CuMoO₄ (space group Pnma) by r²SCAN+U+rVV10 -> maximum altermagnetic splitting ΔE_max 0.07 eV, average altermagnetic (AM) splitting of opposite-spin bands 0.015 eV, energy gain of the most stable altermagnetic configuration over the lowest non-altermagnetic one -0.1 meV per magnetic atom